DFT results

r²SCAN+rVV10 gives C49 ZrSi₂ (010)/orthorhombic PbZrO₃ (001) (remark: this method failed a lab check: work of separation) an ideal work of separation (W_sep) of 1.73 J/m^2.

r²SCAN+rVV10 predicts that C₃₀H₂₆F₈S₂ (space group P-1) has an effective mass of holes in the a direction of 1.4 m₀ and an effective mass of holes at 10° to the ac-plane normal of 5.4 m₀.

r²SCAN+rVV10 predicts that Na₂I₃Br₆ (space group C2/c) has a density of states at the Fermi energy of 0.33 per eV per atom.

DFT (PBEsol) predicts that HfNb₂Al (space group P4/mmm) has an average volume per atom of 18 Å³ per atom.